pyrite ferrous disulfide, p-type transport by r²SCAN with spin–orbit coupling (remark: The undoped crystal's own electrons and holes change the coefficient by 10 μV/K or more up to 10¹⁸ per cm³ at 600 K and up to 10²⁰ at 900 K, and the second set's often at heavier doping and lower temperature too. Those values, of which some even have their sign reversed, hang on the gap, and on giving electrons and holes the same relaxation time. r2SCAN usually makes a gap too narrow; The holes are so heavy that they may hop rather than move in bands, which the calculation assumes) → thermoelectric power at 900 K and a carrier density of 1e+18 cm⁻³ -403 μV/K, thermoelectric power at 900 K and a carrier density of 1e+19 cm⁻³ 90 μV/K, thermoelectric power at 900 K and a carrier density of 1e+20 cm⁻³ 556 μV/K, thermoelectric power at 900 K and a carrier density of 1e+21 cm⁻³ 371 μV/K